We ran r2SCAN+D3(BJ) on K<sub>3</sub>Na<sub>3</sub>H<sub>4</sub>F<sub>2</sub> (Cm) (remark: doubtful: it includes the strain energy of another functional's geometry) and found that its energy of mixing ΔE<sub>mix</sub> (reference states: K<sub>3</sub>H<sub>2</sub>F and Na<sub>3</sub>H<sub>2</sub>F, both in space group P-3m1) is 54.10 meV per atom.